DFT results

compound  symmetry  system  theory  result
rhombohedral Pt₈PdY₃  R3m  -  r²SCAN  unscreened Drude plasma energy 3.67 eV; minimum Drude plasma frequency over polarization directions 3.62 eV; −ε′/ε″ (633 nm) 0.03; solar absorptivity of the opaque material 38 %; visible light transmission (VLT) through a 10 nm film 19 %; energy width ΔE of the hyperbolic window 0.00 eV
P21/c SrNb2O6(010) on F-43m InAs(110)  -  -  r2SCAN+rVV10  ideal work of separation 0.402 J/m²; minimum atom–atom distance between film and substrate 2.23 Å; interfacial dipole -0.399 eV
monoclinic Bi₂AgF₈  C2/m  at 15 GPa  mBEEF  average DOS within approximately ±0.4 eV of the Fermi level 0.449 states/eV per atom
ScRhPdPt  Pmmm  -  r²SCAN  bulk elastic modulus 193 GPa